With DFT-r2SCAN, we obtain for FeAl6(s) a volume change on formation from the elements of -4.32 %, an enthalpy of formation of -86.8 kJ/mol, an E_hull (compound itself excluded from the hull) of -8.4 kJ/mol, an elastic modulus (E) of 169 GPa, a bulk modulus (K) of 118 GPa and a shear modulus of 67 GPa.
With DFT-r2SCAN, we obtain for Zn-alloyed Cu3Sn (Zn site fraction 2/10 on the Sn sublattice) a volume change on formation from the elements of -8.09 %, an enthalpy of formation of -0.01020 eV/atom and an E_hull (compound itself excluded from the hull) of 0.022 eV/atom.